Computed values

Q: What does PBE give for Nb2Tm4O11 (space group No. 1)?
A: The heat of formation is -3.27 eV atom⁻¹.

Q: What does r2SCAN+U+rVV10 give for MoVNaCl6 (space group No. 149)?
A: The maximum on-site magnetic moment is 2.41 μ_B and the magnetization is 0.00 T.